compound, symmetry, method, calculated absorption onset energy minus bandgap [eV], photon energy hν at the 10 per micron onset of direct absorption [eV], α_direct at λ = 589 nm [per μm], theoretical maximum power conversion efficiency of a 0.5 μm thick solar cell from direct absorption [%]
Br2Pb3Se2, C2/m, r²SCAN+rVV10 shifted to the HSE06 gap, 0.17, 2.56, 2.3, 23.9
Na2RuCl6, P21/c, r²SCAN shifted to the HSE06 gap, 0.00, 1.99, 11, 20.0
BiLiO2, P4/nmm, r²SCAN+rVV10 shifted to the HSE06 gap, 0.01, 1.78, 14, 29.1
Pu2Rb3Se6Tl, C2/m, r²SCAN+rVV10 shifted to the HSE06 gap, 0.07, 1.05, 15, 17.6
As2CuO7Sc, C2, r²SCAN shifted to the HSE06 gap, 0.48, 3.26, 0.00, 9.1
Fe2Li6O7, P-1, r²SCAN+U shifted to the HSE06 gap, 0.20, 3.26, 0.00, 7.0
Rb2KUSe4, P2/m, r²SCAN+rVV10 shifted to the HSE06 gap, 0.32, 2.55, 3.1, 18.9
AsBa6Bi3, P21/c, r²SCAN+rVV10 shifted to the HSE06 gap, 0.17, 1.74, 30, 26.8
Br6LiNaPu, P-31c, r²SCAN+rVV10 shifted to the HSE06 gap, 0.14, 2.93, 0.41, 18.4